Calculated properties

Q: What does r2SCAN+rVV10 give for AgCuF5 [Cmcm]?
A: The single-layer total magnetization is 1 μB per formula unit, the out-of-plane distance between a layer's outermost nuclei is 2.53 angstrom, the interlayer d-spacing of the bulk is 5.07 angstrom and the minimum interlayer atom–atom distance is 2.66 angstrom.